Simulation summary

Task: estimate the r²SCAN result for the potassium indium arsenide KInAs4 (space group #62).
Answer: cell volume (24 atoms) 673.9 Å³

Q: What does r²SCAN give for BaSn2PAs (space group #99)?
A: The cell volume is 170.5 Å³ and the number of atoms in the cell is 5.

Task: estimate the r²SCAN+U+rVV10 result for TiICl2 (space group #63).
Answer: cell volume 476.2 Å³, number of atoms in the cell 16 and volume per atom 29.76 Å³

Task: estimate the r²SCAN result for FeCo6 (space group R-3).
Answer: cell volume (hexagonal axes, Z = 3) 229.7 Å³